First-principles data

Ba2PbSnO6 in P4/mmm was studied in PW91, where its unit cell volume equals 158.8 Å³ and its number of formula units Z equals 1.
Within PBE, BaBF4I in F-43m is found to have a volume of the unit cell (Z = 4) of 556.0 Å³.
Within r2SCAN, L-SbOF is found to have a conventional cell volume (12 atoms) of 202.9 Å³.
ScIn2BN4 in P3m1, no. 156 was studied in PBEsol, where its unit cell volume equals 103.3 Å³ and its number of formula units Z equals 1.
ScCoRh2C in P4/mmm, no. 123 was studied in r2SCAN, where its cell volume (Z = 1) equals 63.30 Å³.
YAgMn3O8 in P3m1, no. 156 was studied in PBE+U, where its volume of the unit cell (Z = 1) equals 156.9 Å³.
Within HSE03, FeSN in Pmn21 is found to have a unit cell volume (Z = 2) of 62.43 Å³.
Within PBEsol, Zr8C7Sb2 in P-3m1 is found to have a cell volume V (Z = 1) of 256.7 Å³.